Formula & Space group & Case & Functional & Remark & Result & experiment \\
\hline
Ge2Se3S & Cm & - & r2SCAN+rVV10 & without LO-TO splitting & maximum zone-center phonon frequency (no LO-TO splitting) 409 cm⁻¹ & - \\
orthorhombic KClO4 & - & - & r2SCANh & - & computed band gap 7.9 eV & band gap 6.0 eV (approximate value) \\
SnHgAs2(001) surface & I-42d, No. 122 & - & r2SCAN+rVV10 & - & surface energy γ 0.6 J/m2 & - \\
TiSnAs & P4/nmm & - & r2SCAN & metallic, and in good metals electrons carry most of the heat & Pugh's ratio B/G 1.63; compressional wave velocity 4.24 km/s; shear wave velocity 2.47 km/s; average speed of sound 2.74 km/s; characteristic Debye temperature Θ 295 K; minimal lattice thermal conductivity (k_min) 0.67 W m-1 K-1 & - \\
Tm2Te5O13 & P-1, No. 2 & - & r2SCAN+rVV10 & - & me* at 14° from [01−1] 0.86 m₀; me* at 16° from [110] 1.4 m₀; me* at 26° from [1−10] 1.9 m₀ & - \\
Cd4MgBeSe5Te & Cm & - & r2SCAN+D3(BJ) & - & ΔHf -0.8 eV per atom & - \\
MoHf2B6 & P6/mmm, No. 191 & - & r2SCAN & - & 11 component of the elastic stiffness tensor in Voigt notation 596 GPa; 12 component of the elastic stiffness tensor in Voigt notation 95.7 GPa; 13 component of the elastic stiffness tensor in Voigt notation 155 GPa; 33 component of the elastic stiffness tensor in Voigt notation 432 GPa; 44 component of the elastic stiffness tensor in Voigt notation 221 GPa & - \\
Pt3CoY2Ge4 & P-4m2, No. 115 & - & r2SCAN & - & Ge 4s PDOS per atom integrated over occupied states 1.4; occupied Ge 4s band center relative to the Fermi level -9.43 eV; Ge 4p PDOS per atom integrated over occupied states 2.9; occupied Ge 4p band center relative to the Fermi level -4.02 eV & - \\
NbTmSr2O6 & Imm2, No. 44 & - & r2SCAN shifted to the HSE06 gap & - & refractive index extrapolated to infinite wavelength 1.99; ε∞ 3.98; optical constant n at 589 nm 2.04; birefringence in the long-wavelength limit 0.004; birefringence at 589 nm 0.005; Abbe number Vd 32 & - \\
Cu2CdPbO2Te2 & Fmm2 & at 2 GPa & r2SCAN & - & cell volume per atom 21 Å³/atom & - \\
Ba2Nb5O9 (001) [P4/mmm] with a Sr2Nb5O9 (001) [P4/mmm] overlayer & - & - & r2SCAN+rVV10 & - & W_sep 2.63 J/m2; minimum atom–atom distance between film and substrate 2.07 Å; work function difference (Sr2Nb5O9 minus Ba2Nb5O9) -1.76 eV & - \\
Cu2TeCl6 & R-3, No. 148 & - & r2SCAN+rVV10 & - & minimum copper–chlorine bond distance d_min 2.21 Å; minimum tellurium–chlorine bond distance d_min 2.59 Å & - \\
CuZn3S4 & P-43m, No. 215 & +3% uniaxial strain along [111], other dimensions held & PBEsol+DMFT & - & highest long-lived on-site d-electron moment in the paramagnetic (PM) phase 0.062 μ_B; instantaneous d-shell moment (maximum over sites) 0.465 μ_B; quasiparticle mass enhancement 1.033 & - \\
Sn3F8 & P21/c & - & r2SCAN+rVV10 & - & phonon free energy at 50 K 44 meV per atom; phonon free energy at 100 K 41 meV per atom; phonon free energy at 200 K 24 meV per atom; phonon free energy at 298 K -1 meV per atom; phonon free energy at 600 K -120 meV per atom; phonon free energy at 1000 K -336 meV per atom & - \\
rutile TiO2 & P42/mnm & Al on Ti's site next to interstitial H & HSE06 & sensitive to the host's soft mode & (+1/0) thermodynamic transition level above the valence band edge 0.28 eV; (+1/0) thermodynamic transition level below the conduction band edge 3.11 eV; (0/-1) thermodynamic transition level above the valence band edge 3.15 eV; (0/-1) thermodynamic transition level below the conduction band edge 0.24 eV & - \\
ZnRu3La2 & R-3m, No. 166 & - & r2SCAN & - & elastic shear modulus 20.3 GPa; Young's modulus E 57.7 GPa; transverse contraction ratio 0.42; mass density 9.43 g/cm^3; incompressibility K 121 GPa; Ranganathan–Ostoja-Starzewski anisotropy index 1.8 & - \\